{"compound": "Hf2MoPtSi2", "space_group": "Pmn21", "method": "PET-MAD-S 1.6 (machine-learned potential)", "unit cell volume (12 atoms) [Å³]": 195.9}
{"compound": "monoclinic RhRu2O6", "space_group": "C2/m", "method": "r2SCAN", "unit cell volume (36 atoms) [Å³]": 374.8, "volume per atom [Å³]": 10.41}
{"compound": "La2O3", "space_group": "R-3c", "method": "r2SCAN", "unit cell volume (hexagonal axes) [Å³]": 527.0, "number of formula units Z": 6}
{"compound": "SrSn3Te3Se", "space_group": "Amm2", "method": "PBEsol", "unit cell volume [Å³]": 500.4, "number of formula units Z": 2}
{"compound": "Pd3B2", "space_group": "Ia-3", "method": "r2SCAN", "unit cell volume (80 atoms) [Å³]": 1022, "volume per atom [Å³]": 12.77}
{"compound": "rhombohedral CuSnTe2", "space_group": "R-3m", "method": "PBEsol", "unit cell volume (hexagonal axes, 12 atoms) [Å³]": 292.8, "volume per atom [Å³]": 24.40}
{"compound": "rhombohedral Cs4CdAs2", "space_group": "R-3m", "method": "BLYP+D3(BJ)", "unit cell volume (hexagonal axes, Z = 3) [Å³]": 983.0, "volume per atom [Å³]": 46.81}
{"compound": "monoclinic Nb5W2Mo5", "space_group": "C2/m", "method": "r2SCAN", "unit cell volume (24 atoms) [Å³]": 397.0, "volume per atom [Å³]": 16.54}